Simulation summary

Compound; Space group; Method; Result
In3SnBi2; C2/c; r2SCAN+rVV10; states at Fermi level with spin-orbit coupling 0.46 per eV per atom
TaNbVRh; P4mm; DFT (r2SCAN); "states at Fermi level with spin-orbit coupling 0.71 per eV per atom; cohesive energy with spin-orbit coupling 6.24 eV/atom"
NiAuSn; Pnma; DFT (r2SCAN); states at Fermi level with spin-orbit coupling 0.43 per eV per atom
Sc4Sb3Se; Pmm2; DFT (r2SCAN); states at Fermi level with spin-orbit coupling 0.39 per eV per atom
BiCuSe3; C2/m; r2SCAN+rVV10; states at Fermi level with spin-orbit coupling 0.33 per eV per atom
SrYSb; I4/mmm; r2SCAN+rVV10; states at Fermi level with spin-orbit coupling 0.59 per eV per atom
Hf3Zr3CoAs2; P-62m; DFT (r2SCAN); states at Fermi level with spin-orbit coupling 0.68 per eV per atom
Sr2PtAl; R3m; r2SCAN+rVV10; states at Fermi level with spin-orbit coupling 0.82 per eV per atom
AgAu4Ge; Amm2; DFT (r2SCAN); states at Fermi level with spin-orbit coupling 0.28 per eV per atom
Au3Sn2Sb2; C2/m; r2SCAN+rVV10; states at Fermi level with spin-orbit coupling 0.37 per eV per atom
Na3Cr2PaSe6; C2/m; DFT (r2SCAN); states at Fermi level with spin-orbit coupling 0.29 per eV per atom
Ba5Au3; I4/mcm; DFT (r2SCAN); states at Fermi level with spin-orbit coupling 0.71 per eV per atom
V3Te4Se2; P3m1; r2SCAN+rVV10; states at Fermi level with spin-orbit coupling 0.16 per eV per atom
V5W4Cr; P4/mmm; DFT (r2SCAN); "states at Fermi level with spin-orbit coupling 0.83 per eV per atom; cohesive energy with spin-orbit coupling 5.74 eV/atom"
Y2Ir12P7; P-3; DFT (r2SCAN); "states at Fermi level with spin-orbit coupling 0.46 per eV per atom; cohesive energy with spin-orbit coupling 5.88 eV/atom"
Hf2Cu2Zn; P4/mbm; DFT (r2SCAN); "states at Fermi level with spin-orbit coupling 0.58 per eV per atom; cohesive energy with spin-orbit coupling 4.44 eV/atom"
Y3Ir2; I4/mcm; DFT (r2SCAN); "states at Fermi level with spin-orbit coupling 0.57 per eV per atom; cohesive energy with spin-orbit coupling 5.80 eV/atom"
VPt7; I4/mmm; DFT (r2SCAN); "states at Fermi level with spin-orbit coupling 1.11 per eV per atom; cohesive energy with spin-orbit coupling 5.37 eV/atom"
Cu3Au-type Mn3Sb; -; DFT (r2SCAN); states at Fermi level with spin-orbit coupling 0.76 per eV per atom
Rh2IrZn5; I4/mmm; DFT (r2SCAN); "states at Fermi level with spin-orbit coupling 0.30 per eV per atom; cohesive energy with spin-orbit coupling 3.40 eV/atom"
ZnGa4Sn; P6/mmm; DFT (r2SCAN); states at Fermi level with spin-orbit coupling 0.42 per eV per atom
Cs2Au2VTe4; C222; r2SCAN+rVV10; states at Fermi level with spin-orbit coupling 0.31 per eV per atom
Nb2WTe4Se2; R3m; r2SCAN+rVV10; states at Fermi level with spin-orbit coupling 0.35 per eV per atom
Hf4Ir3Cu; I4/mmm; DFT (r2SCAN); "states at Fermi level with spin-orbit coupling 0.54 per eV per atom; cohesive energy with spin-orbit coupling 6.71 eV/atom"